First-principles data

| compound | space group | method | result | experiment |
|---|---|---|---|---|
| Zr₂NbC₂ | C2/m | phonons alone in r2SCAN, at 300 K | electron mean free path λ at 300 K (r2SCAN, with any SOC correction) 5.1 nm; ρph(300 K) 40.40 μΩ-cm | - |
| TiW₇ | P4/mmm | the Boltzmann equation for a metal (on r2SCAN's electron-phonon coupling, with PBEsol's spin-orbit correction) | electron mean free path λ at 300 K (r2SCAN, with any SOC correction) 24.2 nm; phonon contribution to the electrical resistivity at 300 K at the r2SCAN level, with any spin-orbit coupling (SOC) correction included 5.80 μΩ-cm; electrical resistivity of a square nanowire 8 nm wide at 300 K (r2SCAN, with any SOC correction) 21.6 μΩ-cm; electron Drude lifetime τD at T = 300 K from r2SCAN, with spin–orbit correction if any 25.9 fs; resistivity along the most resistive direction divided by that along the least resistive (r²SCAN, any spin-orbit correction included) 1.06; phonon-limited resistivity at 300 K along the most conductive direction (r2SCAN, with any spin-orbit correction) 5.58 μΩ-cm | - |
| Nb₃Cu | P4/nmm | phonons alone in r2SCAN, at 300 K | electron mean free path λ at 300 K (r2SCAN, with any SOC correction) 3.9 nm; phonon contribution to the electrical resistivity at 300 K at the r2SCAN level, with any spin-orbit coupling (SOC) correction included 25.30 μΩ-cm | - |
| Mn5Si3-type pentatitanium trisilicide | - | phonons alone in r2SCAN, at 300 K | electron mean free path λ at 300 K (r2SCAN, with any SOC correction) 4.8 nm; ρph(300 K) 46.49 μΩ-cm | resistivity 50 μΩ cm (hexagonal, 293 K) |
| Hf2NbC3 | P-3m1 | the Boltzmann equation for a metal (on r2SCAN's electron-phonon coupling, with PBEsol's spin-orbit correction) | electron mean free path λ at 300 K (r2SCAN, with any SOC correction) 5.5 nm; phonon contribution to the electrical resistivity at 300 K at the r2SCAN level, with any spin-orbit coupling (SOC) correction included 27.13 μΩ-cm; electrical resistivity of a square nanowire 8 nm wide at 300 K (r2SCAN, with any SOC correction) 46.8 μΩ-cm; electron Drude lifetime τD at T = 300 K from r2SCAN, with spin–orbit correction if any 7.9 fs; resistivity along the most resistive direction divided by that along the least resistive (r²SCAN, any spin-orbit correction included) 1.04; phonon-limited resistivity at 300 K along the most conductive direction (r2SCAN, with any spin-orbit correction) 26.45 μΩ-cm | - |
| RbIn | R-3m | phonons alone in r2SCAN, at 300 K | electron mean free path λ at 300 K (r2SCAN, with any SOC correction) 5.8 nm; phonon contribution to the electrical resistivity at 300 K at the r2SCAN level, with any spin-orbit coupling (SOC) correction included 76.01 μΩ-cm | - |